| crystal | symmetry | method | remark | enthalpy of mixing ΔH_mix from the F-43m end members CdSe and MgSe [meV per atom] |
|---|---|---|---|---|
| MgCdSe₂ | Cm, No. 8 | optB88-vdW | doubtful: it includes the strain energy of another functional's geometry | 1.823 |